Simulation summary

Within r²SCAN, U2SnN2 in I4/mmm is found to have a U magnetic moment of 1.36 μ_B, a Sn magnetic moment of -0.19 μ_B and a N magnetic moment of -0.12 μ_B. Sr4PdGa in C2/c was studied in r²SCAN, where its Ga magnetic moment equals 0.04 μ_B. Ra2CeTaO6 in C2/m was studied in r2SCAN+U, where its Ce magnetic moment equals 0.93 μ_B. tetragonal HfTiMnIn in #99 was studied in r²SCAN, where its Hf magnetic moment equals -0.36 μ_B, its Ti magnetic moment equals -0.95 μ_B and its Mn magnetic moment equals 2.69 μ_B.